crystal, symmetry, method, result
RhNaRb2F6, "Fm-3m, #225", GGA-PBEsol, volume of the conventional unit cell 610.7 Å³; number of atoms in the cell 40
BiSr2SbO6, "C2/m, #12", r²SCAN, volume of the conventional unit cell (20 atoms) 295.4 Å³
Zn2Ni2SrBaGe4, "C222, #21", HSE, volume of the conventional unit cell (20 atoms) 389.4 Å³
NiCu2, I4/mmm, EAM (force field), volume of the conventional unit cell 69.20 Å³; number of formula units Z 2